First-principles data

* CdCl2-type NiI2 in R-3m: revPBE+D3 (remark: D3 may have made this false) cell volume V (hexagonal axes, 9 atoms) 242.7 Å³
* SnPb3Se3Te in P4mm: rev-vdW-DF2 cell volume 241.8 Å³, number of formula units Z 1
* strontium calcium oxide (Sr2CaO3) in P-3m1: SevenNet-0 (machine-learned potential) volume of the unit cell 98.73 Å³, number of formula units Z 1
* HgGa4As4S in R3m: hybrid DFT (HSE06) volume of the unit cell (hexagonal axes, 30 atoms) 703.5 Å³
* ThNCl (thorium nitride chloride) in P4/nmm: r2SCAN+D4 unit cell volume (6 atoms) 115.9 Å³
* NaLi2YAs2 in P-3m1: DFT (r2SCAN) conventional cell volume (6 atoms) 113.8 Å³
* C10H12BN3O2 in Pc: r2SCAN+rVV10 unit cell volume 481.0 Å³, number of atoms in the cell 56
* Li3Cu5 in P3m1: DFT (PBE) unit cell volume (Z = 1) 103.4 Å³
* Sn5C3Ge2 in P3m1: PET-MAD-S 1.6 (machine-learned potential) unit cell volume 209.8 Å³, number of atoms in the cell 10, volume per atom 20.98 Å³
* Ga5NP3As in Imm2: DFT (PBEsol) unit cell volume (20 atoms) 370.6 Å³
* CsBeSiH5 in C2/m: DFT (r2SCAN) unit cell volume (32 atoms) 578.2 Å³
* Am2O3 in P-3m1: DFT (r2SCAN) volume of the conventional unit cell 73.95 Å³, number of formula units Z 1